Calculated properties

NbO8Sb3 (Pc) | r2SCAN meta-GGA | mean Bader basin volume (Nb): 9.0 Å³ | mean Bader basin volume (Sb): 15.1 Å³ | mean Bader basin volume (O): 13.2 Å³
GeNiTa (P4/nmm) | r2SCAN meta-GGA | mean Bader basin volume (Ta): 15.3 Å³ | mean Bader basin volume (Ni): 11.4 Å³ | mean Bader basin volume (Ge): 15.6 Å³
I2NpS2 (C2/m) | r²SCAN+rVV10 | mean Bader basin volume (Np): 19.7 Å³ | mean Bader basin volume (S): 27.7 Å³ | mean Bader basin volume (I): 46.1 Å³
In2Pd2Sr (Pnma) | r2SCAN meta-GGA | mean Bader basin volume (Sr): 19.8 Å³ | mean Bader basin volume (Pd): 25.4 Å³ | mean Bader basin volume (In): 23.0 Å³
Al3GaIrSr (Pmma) | r2SCAN meta-GGA | mean Bader basin volume (Sr): 19.0 Å³ | mean Bader basin volume (Ir): 37.8 Å³ | mean Bader basin volume (Ga): 21.1 Å³ | mean Bader basin volume (Al): 13.5 Å³
LiBiZnO4 (Imma) | r2SCAN meta-GGA | mean Bader basin volume (Li): 3.5 Å³ | mean Bader basin volume (Bi): 12.7 Å³ | mean Bader basin volume (Zn): 8.9 Å³ | mean Bader basin volume (O): 15.2 Å³
Ba3OSb (Pm-3m) | r²SCAN+rVV10 | mean Bader basin volume (Ba): 28.5 Å³ | mean Bader basin volume (Sb): 54.0 Å³ | mean Bader basin volume (O): 15.4 Å³
AgMnTe2 (P2_1/m) | r²SCAN+rVV10 | mean Bader basin volume (Ag): 21.7 Å³ | mean Bader basin volume (Mn): 13.1 Å³ | mean Bader basin volume (Te): 34.6 Å³
ClNaO2 (C2/c) | r2SCAN meta-GGA | mean Bader basin volume (Na): 8.5 Å³ | mean Bader basin volume (Cl): 18.7 Å³ | mean Bader basin volume (O): 15.8 Å³
AuIn5Te8 (C2) | r²SCAN+rVV10 | mean Bader basin volume (Au): 29.4 Å³ | mean Bader basin volume (In): 24.7 Å³ | mean Bader basin volume (Te): 41.6 Å³
MnMo2V3 (Cmmm) | r2SCAN meta-GGA | mean Bader basin volume (V): 11.0 Å³ | mean Bader basin volume (Mo): 17.9 Å³ | mean Bader basin volume (Mn): 14.8 Å³
Mg3AgAu (C2/m) | r2SCAN meta-GGA | mean Bader basin volume (Mg): 7.4 Å³ | mean Bader basin volume (Ag): 33.2 Å³ | mean Bader basin volume (Au): 37.5 Å³